First-principles data

Q: What does r²SCAN give for amorphous Ni45Hf31P24 (remark: a learned potential made the glass)?
A: The density is 10.443 g/cm³ and the formation energy per atom is -0.743 eV atom⁻¹.

Q: What does r²SCAN+rVV10 give for Y6CN2 (space group C2/m)?
A: The density is 4.89 g/cm³, the formation energy with respect to competing phases is 40 meV atom⁻¹, the energy of cohesion is 5.83 eV atom⁻¹ and the density of states at the Fermi energy is 0.47 per eV per atom.

Task: estimate the r²SCAN+rVV10 result for glassy Al₀.₆₂Zr₀.₃₃Ti₀.₀₅O₁.₆₉ (remark: a learned potential made the glass).
Answer: density 4.165 g/cm³, modulus of elasticity in tension 155.542 GPa, average cation coordination number 5.324, mean nearest-neighbour bond distance 1.950 Å and formation energy per atom -3.369 eV atom⁻¹

Task: estimate the r²SCAN+rVV10 result for glassy S₀.₃₆Sb₀.₃₃Ge₀.₃₁ (remark: a learned potential made the glass).
Answer: density 4.60 g/cm³

Task: estimate the r²SCAN+rVV10 result for amorphous Ta74Zr21Si5 oxide (remark: a learned potential made the glass).
Answer: density 6.87 g/cm³

Q: What does r²SCAN give for NaBa3PdO6 (space group R-3c)?
A: The density is 6.04 g/cm³, the formation energy with respect to competing phases is -20 meV atom⁻¹, the energy of cohesion is 4.63 eV atom⁻¹ and the density of states at the Fermi energy is 0.60 per eV per atom.

Q: What does r²SCAN give for Ag₂LaSrSb₂ (space group P3̄m1, trigonal)?
A: The density is 6.793 g/cm³, the average nearest-neighbor distance ⟨dNN⟩ is 2.966 Å, the a-axis lattice constant is 4.732 Å, the lattice parameter c is 8.643 Å and the average of the 3 shortest interatomic distances from the Ag site is 2.742 Å.

Q: What does r²SCAN give for amorphous Fe50Co31B13C6 (remark: a learned potential made the glass)?
A: The density is 7.74 g/cm³.

In the lab, PbZrO3 (Pm-3m) shows a density of 7.9826 g/cm³ (cubic perovskite, 520 K, X-ray density from lattice constant).
Task: estimate the r²SCAN result for cubic perovskite lead zirconate.
Answer: density 7.99 g/cm³, formation energy with respect to competing phases 92 meV atom⁻¹ and energy of cohesion 6.06 eV atom⁻¹

Task: estimate the a learned potential result for glassy silicon aluminum oxynitride (Si₀.₆₄Al₀.₃₆O₁.₀₀₇N₀.₅₄₂).
Answer: density 2.736 g/cm³, number of atoms per unit volume 81.730 atoms/nm³ and average cation coordination number 4.089

Task: estimate the r²SCAN result for a-Fe₀.₅₁B₀.₂Ni₀.₁₈Nb₀.₁₁ (remark: a learned potential made the glass).
Answer: density 7.72 g/cm³

Q: What does HSE06 give for ZnMgC (space group P4/mmm, tetragonal) ((2+2) SL)?
A: The density is 4.574 g/cm³, the average nearest-neighbor distance ⟨dNN⟩ is 2.283 Å, the a-axis lattice constant is 3.744 Å, the lattice parameter c is 10.54 Å, the average distance from Mg to its 4 nearest neighbors is 2.296 Å and the average distance from Zn to its 4 nearest neighbors is 2.281 Å.

Q: What does r²SCAN+rVV10 give for Li3GaBi2 (space group Ibam)?
A: The density is 5.81 g/cm³, the formation energy with respect to competing phases is 49 meV atom⁻¹, the energy of cohesion is 2.54 eV atom⁻¹ and the density of states at the Fermi energy is 0.07 per eV per atom.

Q: What does r²SCAN+rVV10 give for AlYBaS₄ (space group P2₁/m, monoclinic) (remark: elastically unstable)?
A: The density is 3.70 g/cm³.

Task: estimate the r²SCAN result for InTaNbC (space group P3̄m1, trigonal).
Answer: density 10.62 g/cm³, average nearest-neighbor distance ⟨dNN⟩ 2.395 Å, a-axis lattice constant 3.164 Å, lattice parameter c 14.45 Å and average of the 3 shortest interatomic distances from the Ta site 2.183 Å

Task: estimate the r²SCAN+rVV10 result for tristrontium tungstate (Sr₃WO₆) (space group R3̄, rhombohedral).
Answer: density 6.11 g/cm³, formation energy with respect to competing phases 33 meV atom⁻¹ and energy of cohesion 6.15 eV atom⁻¹